Task: estimate the DFT-HSE06 result for C20H22CdN8O6 (P-1).
Answer: calculated band gap 2.84 eV